| compound | space group | method | result |
|---|---|---|---|
| scandium zirconium niobium nitride Sc$_3$Zr$_2$NbN$_6$ | C2/m | DFT (r2SCAN) | plasma frequency 5.15 eV; Fermi velocity v$_F$ (rms) 6.07 ×10⁵ m/s; ρλ 11.9 ×10⁻¹⁶ Ω m²; smallest principal plasma frequency 4.46 eV; maximum plasma energy ħω_p 5.46 eV; resistivity scaling figure of merit ρλ for the best axis 10.7 ×10⁻¹⁶ Ω m² |
| Ag$_2$Zn$_3$ intermetallic | C2/m | DFT (r2SCAN) | plasma frequency 8.05 eV; Fermi velocity v$_F$ (rms) 13.1 ×10⁵ m/s; ρλ 10.5 ×10⁻¹⁶ Ω m²; smallest principal plasma frequency 7.65 eV; maximum plasma energy ħω_p 8.34 eV; resistivity scaling figure of merit ρλ for the best axis 9.75 ×10⁻¹⁶ Ω m² |
| P1 S3 Ti3 | I4$_1$32 | DFT (r2SCAN) | plasma frequency 1.02 eV; Fermi velocity v$_F$ (rms) 1.56 ×10⁵ m/s; ρλ 82.7 ×10⁻¹⁶ Ω m² |
| As1 Bi2 Te1 Y4 | P2/m | r2SCAN+rVV10 | plasma frequency 3.51 eV; Fermi velocity v$_F$ (rms) 7.38 ×10⁵ m/s; ρλ 29.7 ×10⁻¹⁶ Ω m²; smallest principal plasma frequency 3.41 eV; maximum plasma energy ħω_p 3.56 eV; resistivity scaling figure of merit ρλ for the best axis 28.7 ×10⁻¹⁶ Ω m² |
| GdAl | Cmcm | DFT (r2SCAN) | plasma frequency 1.75 eV; Fermi velocity v$_F$ (rms) 2.80 ×10⁵ m/s; ρλ 49.0 ×10⁻¹⁶ Ω m²; smallest principal plasma frequency 1.15 eV; maximum plasma energy ħω_p 2.15 eV; resistivity scaling figure of merit ρλ for the best axis 35.0 ×10⁻¹⁶ Ω m² |
| strontium rhodium palladium antimonide Sr$_2$Rh$_3$PdSb$_4$ | P$\bar{4}$m2 | DFT (r2SCAN) | plasma frequency 4.12 eV; Fermi velocity v$_F$ (rms) 5.25 ×10⁵ m/s; ρλ 16.2 ×10⁻¹⁶ Ω m²; smallest principal plasma frequency 2.78 eV; maximum plasma energy ħω_p 4.65 eV; resistivity scaling figure of merit ρλ for the best axis 12.5 ×10⁻¹⁶ Ω m² |
| CaSc4In5 | P4/mmm | DFT (r2SCAN) | plasma frequency 3.09 eV; Fermi velocity v$_F$ (rms) 3.97 ×10⁵ m/s; ρλ 24.4 ×10⁻¹⁶ Ω m²; smallest principal plasma frequency 2.22 eV; maximum plasma energy ħω_p 3.44 eV; resistivity scaling figure of merit ρλ for the best axis 19.6 ×10⁻¹⁶ Ω m² |
| PtCu3Au4 | C2/m | DFT (r2SCAN) | plasma frequency 6.46 eV; Fermi velocity v$_F$ (rms) 9.05 ×10⁵ m/s; ρλ 11.1 ×10⁻¹⁶ Ω m²; smallest principal plasma frequency 5.88 eV; maximum plasma energy ħω_p 6.74 eV; resistivity scaling figure of merit ρλ for the best axis 10.0 ×10⁻¹⁶ Ω m² |
| Rb4ThPu3Se8 | R-3m | r2SCAN+rVV10 | plasma frequency 0.30 eV; Fermi velocity v$_F$ (rms) 0.39 ×10⁵ m/s; ρλ 261 ×10⁻¹⁶ Ω m²; smallest principal plasma frequency 0.10 eV; maximum plasma energy ħω_p 0.36 eV; resistivity scaling figure of merit ρλ for the best axis 184 ×10⁻¹⁶ Ω m² |
| Co$_6$Ni$_5$Rh intermetallic | Cmmm | DFT (r2SCAN) | plasma frequency 5.88 eV; Fermi velocity v$_F$ (rms) 4.30 ×10⁵ m/s; ρλ 8.29 ×10⁻¹⁶ Ω m²; smallest principal plasma frequency 5.71 eV; maximum plasma energy ħω_p 6.14 eV; resistivity scaling figure of merit ρλ for the best axis 7.47 ×10⁻¹⁶ Ω m² |
| palladium gold antimonide Pd$_3$Au$_2$Sb$_2$ | C2/m | DFT (r2SCAN) | plasma frequency 5.36 eV; Fermi velocity v$_F$ (rms) 9.34 ×10⁵ m/s; ρλ 16.5 ×10⁻¹⁶ Ω m²; smallest principal plasma frequency 3.54 eV; maximum plasma energy ħω_p 6.18 eV; resistivity scaling figure of merit ρλ for the best axis 12.8 ×10⁻¹⁶ Ω m² |
| Co3Ir2 | C2/m | DFT (r2SCAN) | plasma frequency 5.21 eV; Fermi velocity v$_F$ (rms) 3.48 ×10⁵ m/s; ρλ 7.10 ×10⁻¹⁶ Ω m²; smallest principal plasma frequency 4.69 eV; maximum plasma energy ħω_p 5.46 eV; resistivity scaling figure of merit ρλ for the best axis 6.43 ×10⁻¹⁶ Ω m² |